{"compound": "Cu2MgSe2", "space_group": "R-3m", "method": "DFT-r2SCAN", "unsigned quadrupole coupling constant (QCC) of Mg [MHz]": 4.51, "highest zero-field quadrupole resonance frequency of the Mg nuclei [MHz]": 1.35, "zz component of the Se electric-field-gradient tensor in its principal axis system [×10²¹ V/m²]": 4.91, "selenium electric field gradient (EFG) asymmetry parameter": 0.00}